Simulation summary

compound, symmetry, system, functional, result
La4Au3Zn, Pmm2, -, HSEsol+SOC, density of electronic states g(E) within roughly 0.2 eV on either side of the Fermi level 0.627 states/eV per atom
In2 N1 P1, #160, under an applied pressure of 8 GPa, r²SCAN+D4, density of electronic states g(E) within roughly 0.2 eV on either side of the Fermi level 0.093 states/eV per atom
Pu4SeS3, Pm-3m, +0.8% biaxial strain in the (001) plane, PBEsol+SOC, density of electronic states g(E) within roughly 0.2 eV on either side of the Fermi level 3.037 states/eV per atom; largest on-site spin moment 4.784 μB; magnitude of the largest atomic orbital magnetic moment 2.170 μB
NiAs-type PtSn, #194, "+1.5% biaxial strain parallel to (0001), zero out-of-plane strain", HISS, density of electronic states g(E) within roughly 0.2 eV on either side of the Fermi level 0.293 states/eV per atom; mean magnitude of the group velocity on the Fermi surface 13.10 10⁵ m/s; elastic strain energy 9.374 meV per atom; mean biaxial stress (tension positive) 4.923 GPa
C1 Ga1 Hf2, #166, -, DFT-HSE06, density of electronic states g(E) within roughly 0.2 eV on either side of the Fermi level 0.230 states/eV per atom; mean magnitude of the group velocity on the Fermi surface 6.624 10⁵ m/s
AuAg4, Immm, -, HISS, density of electronic states g(E) within roughly 0.2 eV on either side of the Fermi level 0.203 states/eV per atom
Si1 Zr8, #139, -, DFT-r2SCAN, density of electronic states g(E) within roughly 0.2 eV on either side of the Fermi level 0.934 states/eV per atom
Ga1 V1 Zr1, #139, with the lattice vectors of ZrVSn, DFT-r2SCAN, density of electronic states g(E) within roughly 0.2 eV on either side of the Fermi level 1.122 states/eV per atom